We ran HSE06 on La<sub>3</sub>SnO<sub>6</sub> (R-3) and found that its calculated bandgap energy is 3.31 eV. We ran r²SCAN+rVV10 on Bi<sub>2</sub>Sn<sub>4</sub>Se<sub>7</sub> (C2/m) and found that its vibrational contribution to the free energy at 50 K is 15 meV atom⁻¹, its vibrational contribution to the free energy at 100 K is 6 meV atom⁻¹, its vibrational contribution to the free energy at 200 K is -26 meV atom⁻¹, its vibrational contribution to the free energy at 298 K is -70 meV atom⁻¹, its vibrational contribution to the free energy at 600 K is -251 meV atom⁻¹ and its vibrational contribution to the free energy at 1000 K is -551 meV atom⁻¹. When Zr<sub>3</sub>B<sub>4</sub> (Immm) (on the lattice of Ti3B4) is calculated with r2SCAN, the λ<sub>e</sub>-ph is 0.346 and the electronic mean free path ℓ at 300 K is 9.977 nm. We ran r²SCAN+rVV10 with HSE06 band edges on a native Sb interstitial (Sb<sub>i</sub>) in Al<sub>2</sub>BiSb (I-42d) (remark: further charges may be stable) and found that its (+1/+2) charge transition level above the VBM is 0.31 eV, its (+1/+2) charge transition level below the CBM is 0.96 eV, its (0/+1) charge transition level above the VBM is 0.42 eV and its (0/+1) charge transition level below the CBM is 0.85 eV. When Ag<sub>3</sub>Cu<sub>3</sub>Pt (Cmcm) is calculated with PBEsol, the calculated bandgap energy is 0.00 eV. We ran r²SCAN+SOC on Ca4SbPO (I4mm) and found that its intrinsic thermopower at 900 K is -231 uV/K. We ran r²SCAN+U+rVV10 on BaMnCl<sub>4</sub> (I4<sub>1</sub>/amd) and found that its energy above hull (E<sub>hull</sub>) is 79 meV atom⁻¹ and its density ρ is 2.82 g/cm³. We ran HSE06 on CmCl<sub>3</sub> (P6<sub>3</sub>/m) and found that its calculated bandgap energy is 5.57 eV.